Simulation summary

Within PBEsol, K2MgPbTe4 (I-42m, #121) is found to have a volume of the unit cell (Z = 2) of 529.9 Å³.
monoclinic Rb$_2$CePu$_2$S$_6$ (C2/m, monoclinic) was studied in r2SCAN+rVV10, where its unit cell volume equals 673.9 Å³ and its number of formula units Z equals 2.
tetragonal Ca$_4$Zn (I4/mmm, tetragonal) was studied in PET-OMAD-S (machine-learned potential), where its cell volume V equals 335.5 Å³ and its number of formula units Z equals 2.
Within PET-OMAD-S (machine-learned potential), cubic InAu (Pm$\bar{3}$m, cubic) is found to have a unit cell volume of 40.13 Å³ and a number of formula units Z of 1.
Within LDA, sulvanite-type Cu3TaS4 (P-43m) is found to have a unit cell volume (Z = 1) of 154.3 Å³.
hexagonal TaInS$_2$ (P$\bar{6}$m2, hexagonal) was studied in PBEsol, where its unit-cell volume equals 81.53 Å³ and its number of atoms in the cell equals 4.
Within r2SCAN+SOC, triclinic TiRhPtPd (P$\bar{1}$, triclinic) is found to have a volume of the unit cell (Z = 1) of 58.11 Å³.
kagome LuMn6Sn6 (P6/mmm) was studied in MACE-MPA-0 (machine-learned potential), where its unit cell volume (13 atoms) equals 236.7 Å³ and its volume per atom equals 18.21 Å³.
Within r2SCAN+rVV10, orthorhombic NiN$_2$O$_2$F$_4$ (Pnnm, orthorhombic) is found to have a unit cell volume (18 atoms) of 204.3 Å³.
Within r2SCAN, Ruddlesden-Popper SrLa$_2$Al$_2$O$_7$ is found to have a cell volume of 289.2 Å³ and a number of atoms in the cell of 24.
La3Au3Bi4 (I-43d) was studied in r2SCAN, where its volume of the conventional unit cell (40 atoms) equals 1123 Å³ and its volume per atom equals 28.07 Å³.
Within r2SCAN, orthorhombic K$_2$AgSb (Cmcm, orthorhombic) is found to have a unit-cell volume of 547.9 Å³ and a number of atoms in the cell of 16.
Within HSE06, orthorhombic Zn$_2$SnSiN$_4$ (Pmn2$_1$, orthorhombic) is found to have a conventional cell volume (16 atoms) of 187.7 Å³.
Within PBE, orthorhombic CsBaSnSbTe$_2$ (Cmcm, orthorhombic) is found to have a unit cell volume (Z = 4) of 1156 Å³.
Within r2SCAN, Hf4CN3 (Cmmm) is found to have a volume of the unit cell (16 atoms) of 187.6 Å³ and a volume per atom of 11.72 Å³.
Within r2SCAN, hexagonal AuRhO$_2$ (P6$_3$/mmc, hexagonal) is found to have a unit cell volume (Z = 2) of 101.9 Å³.
tetragonal TaRh (P4/mmm, tetragonal) was studied in MACE-MPA-0 (machine-learned potential), where its volume of the unit cell equals 31.89 Å³ and its number of formula units Z equals 1.
Within rigid-ion Morse (force field), monoclinic GeSn$_3$O$_8$ (C2/m, monoclinic) is found to have a unit cell volume of 270.7 Å³ and a number of formula units Z of 2.
tetragonal NaAcOSe (P4/nmm, tetragonal) was studied in r2SCAN, where its conventional cell volume (Z = 2) equals 182.4 Å³.
Within r2SCAN+SOC, Ca2Pt2Li (Immm) is found to have a conventional cell volume of 206.9 Å³ and a number of formula units Z of 2.
hexagonal ScCo$_2$Ga$_3$ (P6/mmm, hexagonal) was studied in PBEsol, where its cell volume V (Z = 3) equals 256.9 Å³ and its volume per atom equals 14.27 Å³.
cubic MnCo (Pm$\bar{3}$m, cubic) was studied in MACE-MPA-0 (machine-learned potential), where its volume of the unit cell equals 23.76 Å³ and its number of atoms in the cell equals 2.
Within MACE-MPA-0+D3(BJ) (machine-learned potential), trigonal InGaSe$_2$ (P$\bar{3}$m1, trigonal) is found to have a unit-cell volume of 220.4 Å³ and a number of formula units Z of 2.
triclinic Ag$_5$Se$_3$ (P$\bar{1}$, triclinic) was studied in r2SCAN+rVV10, where its cell volume (Z = 2) equals 336.2 Å³ and its volume per atom equals 21.01 Å³.